RbBiS2 in R-3m by rSCAN => unit cell volume (hexagonal axes, Z = 3) 345.6 Å³, volume per atom 28.80 Å³
Ba2Y2Ge2O in I4/mmm, tetragonal by r²SCAN => unit cell volume 386.5 Å³, number of formula units Z 2, volume per atom 27.61 Å³
PtZnSn8 in C222, orthorhombic by r²SCAN => unit cell volume (20 atoms) 494.8 Å³
Si3OCl4 in P21/m, monoclinic by r2SCAN+D4 => unit cell volume (Z = 2) 419.8 Å³
La8AgAuAl2 in I4/mmm, tetragonal by PBEsol => unit cell volume 673.2 Å³, number of atoms in the cell 24
Ba3Pd2Ga2 in Immm, orthorhombic by PET-OMAD-S (machine-learned potential) => unit cell volume (Z = 2) 403.5 Å³, volume per atom 28.82 Å³
V2MoCr in Fm-3m by HSE06 => unit cell volume 208.3 Å³, number of atoms in the cell 16
MgMn2Cr2Se6 in R-3, rhombohedral by r²SCAN => unit cell volume (hexagonal axes, 33 atoms) 669.2 Å³, volume per atom 20.28 Å³